DFT results

## YbPtZn (Pnma)
DFT-r2SCAN results
E_above_hull: 0.0 meV/atom
crystal binding energy relative to isolated atoms: 4.04 eV/atom
electronic DOS g(EF): 0.65 per eV per atom
γ_bare: 4.62 mJ/(mol K²)
density: 12.57 g/cm^3
formation energy E_f calculated with spin–orbit coupling (SOC): -0.983 eV/atom